First-principles data

MoSeS/WSTe heterobilayer; r2SCAN+rVV10 with HSE06 band edges (remark: unreliable, as it has next to no gap); band offset CBM(MoSeS) − CBM(WSTe) -1.14 eV
Zr2Se2S in C2/m; DFT-r2SCAN; bulk elastic modulus 78 GPa
Ba2IrO4 in I41/acd; DFT-r2SCAN; Ba 5d PDOS at EF (states/eV/Ba atom) 0.047; Ir 5d PDOS at EF (states/eV/Ir atom) 1.27; O 2p PDOS at EF (states/eV/O atom) 0.22
K2CaSnCl6 in P21/c; DFT-HSE06; calculated band-gap energy 4.6 eV
Ag2SnBi in P4/mmm; DFT-r2SCAN; calculated band-gap energy 0.0 eV
MnRh2S4 in Fd-3m; DFT-r2SCAN; energy separation to the next valence band of the same spin 0.00 eV
ZnRhSi2 in P4/nmm, +3% uniaxial strain along [010]; mBEEF; density of states within about 0.2 eV of the Fermi energy 0.285 states/eV per atom
TlMnInCl4 in P21/m; r2SCAN+U+rVV10 shifted to the HSE06 gap; refractive index along the b axis at 589 nm 2.02; RI at 589 nm (almost normal to the bc plane) 2.06; n (λ = 589 nm, E at 8° to c) 2.11
Sr3Ga2O6 in I4/mmm, gallium on the strontium site (Ga_Sr), 2a site at x = 0, y = 0, z = 0, growth conditions giving the lowest defect formation energy; r2SCAN with HSE06 band edges; defect formation energy with EF halfway between the VBM and CBM 1.02 eV
NiHg4 in Im-3m; r2SCAN+rVV10; heat of formation 0.0 eV/atom; vs observed: formation enthalpy -2.4 kcal/mol
Y6BSe3S2 in C2/m; DFT-r2SCAN; occupation n_4d per Y atom 2.0; occupation n_2p per B atom 2.7; normalized first moment of the occupied B 2p projected density of states about EF -1.62 eV; occupation n_4p per Se atom 4.7; normalized first moment of the occupied Se 4p projected density of states about EF -4.67 eV; occupation n_3p per S atom 4.7
amorphous (Zr0.63Si0.31Hf0.06)O2; r2SCAN+rVV10 (remark: a learned potential made the glass); phonon heat capacity Cv(100 K) in the harmonic approximation 0.187 J/(g K); phonon heat capacity Cv(150 K) in the harmonic approximation 0.292 J/(g K); phonon heat capacity Cv(200 K) in the harmonic approximation 0.374 J/(g K); phonon heat capacity Cv(250 K) in the harmonic approximation 0.437 J/(g K); phonon heat capacity Cv(300 K) in the harmonic approximation 0.485 J/(g K); phonon heat capacity Cv(400 K) in the harmonic approximation 0.550 J/(g K)
TiWMo2Si8 in P4/mmm; DFT-PBEsol; lowest zone-centre optic mode frequency (negative when imaginary) 110.7 cm-1; 300 K lattice-scattering resistivity in the basal plane 14.77 uOhm cm; e-ph resistivity at 300 K (I ∥ c) 130.6 uOhm cm; λ 0.265; electronic mean free path ℓ at 300 K 17.46 nm
Sr8PtAg2 in C2/m; DFT-r2SCAN; heat of formation -0.3 eV/atom
Pm-3m MgAu(110) on Pmc21 AlGaN2(010) [wurtzite (10-10)], fit 2; r2SCAN+rVV10 with HSE06 band edges (remark: this method failed a lab check: a barrier's change between two metals on one substrate); ΦBn 2.23 eV; ΦBp 2.15 eV
InAsS2 in R-3m; MACE-MPA-0 (machine-learned potential); V/N 24 Å3/atom